Simulation summary

InDyI3Br (space group P21/c, No. 14); r²SCAN+rVV10; unit cell volume: 975.4 Å³; number of atoms in the cell: 24
dicalcium silicide (space group Fm-3m, No. 225); PET-OMAD-S (machine-learned potential); unit cell volume (12 atoms): 355.7 Å³